Calculated properties

Task: estimate the r2SCAN+U result for hexagonal ScMnO3.
Answer: specific heat at 300 K 0.646 J/(g K)

Q: What does DFT-r2SCAN give for ordered Ga0.75Al0.25N (space group Cm)?
A: The specific heat at 300 K is 0.466 J/(g K).

Q: What does DFT-r2SCAN give for hexagonal ZrO (space group P-62m)?
A: The specific heat at 300 K is 0.377 J/(g K).